First-principles data

(111)-oriented cubic Laves phase ScIr₂ surface, a half-occupied layer of Sc termination above Ir
functional: r2SCAN
workfunction: 3.96 eV

CsNaNpF₆ (#163)
functional: r2SCAN
Np-projected spin moment magnitude from a calculation with spin-orbit coupling: 2.44 μB
total spin moment (SOC included): 2.87 μB per formula unit

SnHg₃Se₄ (#121), indium-on-tin substitution (InSn), 1 in every 4 substituted
functional: PBEsol
energy of substitution: -0.54 eV

CaAs (#189), 300 K
functional: r²SCAN+rVV10
heat-carrier mean free path (median): 41 nm
median phonon group velocity (heat-carrying modes): 2.8 km/s
median phonon scattering time for heat-carrying modes: 12 ps

K₃TaS₂Se₂ (#42)
functional: HSE06
theoretical E_g^dir: 3.174 eV

InAl₃SbAs₃ (#156), under biaxial strain of +1.5% in the (101̄0) plane
functional: PET-OMat-S (machine-learned potential)
frequency of the lowest Γ-point optical mode (negative values denote imaginary frequencies): 38.62 1/cm

GaN channel with an a-Ti₀.₆Sr₀.₄O₁.₆ dielectric
functional: r²SCAN with hybrid band edges
remark: a learned potential made the glass; this method failed a lab check: barrier for electrons
conduction band offset (CBO, Ti₀.₆Sr₀.₄O₁.₆ relative to GaN): 1.434 eV

ZnNiScO₄ (#15), 600 K
functional: r²SCAN+U
κ_L along a in a single 100 nm grain: 5.2 W/m-K
grain-interior phonon thermal conductivity parallel to b at 100 nm grain size: 4.6 W/m-K
lattice thermal conductivity along the c axis within a single 100 nm grain: 4.0 W/m-K

Sr₂Mg₂Sb₃ (#12), 600 K
functional: r²SCAN+rVV10
a-axis lattice thermal conductivity: 0.97 W/m-K
LTC along the b-axis: 1.3 W/m-K
lattice thermal conductivity along the c axis: 1.1 W/m-K

BaGa2Si2O8 (C2/c), Si vacancy, site 8f at 0.08 0.36 0.52, in the growth that favours it most
functional: r²SCAN with HSE06 band edges
remark: further charges may be stable
defect formation enthalpy with the Fermi energy at midgap: 6.00 eV

2H-silicon carbide (#186), boron-on-carbon substitution (BC), in the growth limit that most favours this defect
functional: r²SCAN with HSE06 band edges
defect formation enthalpy with the Fermi energy at midgap: 1.32 eV

MgZnS₂ (#33)
functional: PBEsol
frequency of the lowest Γ-point optical mode (negative values denote imaginary frequencies): 70.70 1/cm
orientationally averaged electronic relative permittivity ε_r,∞: 4.984
static refractive index n(0) averaged over directions: 2.232

SrW₀.₂₅Mo₀.₇₅O₄ (#88), configurationally random alloy
functional: HSE06
E_c(k ≈ (0.36, 0.54, 0)) − E_VBM: 5.57 eV

Sr₄AgF₁₀ (#166)
functional: r2SCAN
electron effective mass: 3.30 m_0

W₂Rh₉Zn (#123)
functional: r2SCAN
R at λ = 450 nm: 71 %
R at λ = 550 nm: 68 %
R at λ = 633 nm: 65 %
R at λ = 650 nm: 65 %

FeMn4 (I4/m)
functional: PBEsol
density of states N(E) averaged over approximately E_F ± 0.4 eV: 1.236 states/eV per atom
maximum atom-resolved spin moment: 1.339 μB